DFT results

| formula | space group | method | result |
|---|---|---|---|
| trigonal Hf5Mo4 | P-3m1, No. 164 | PBEsol | cell volume (9 atoms) 164.3 Å³; volume per atom 18.26 Å³ |
| LiLuGe2O6 | P312 | r2SCAN | unit cell volume (Z = 1) 101.5 Å³; volume per atom 10.15 Å³ |